Computed values

When Pd (001)/YOF (0001) is calculated with r2SCAN+rVV10, the spacing is 2.29 Å.
We ran r2SCAN+rVV10 on Pt (111)/La$_{2}$SiO$_{5}$ (100) and found that its spacing is 2.27 Å.